| Compound | Symmetry | Case | Theory | E_surf [J m⁻²] |
|---|---|---|---|---|
| Dy2Ir3Al | R-3m, #166 | (01-12) facet | DFT (r2SCAN) | 1.79 |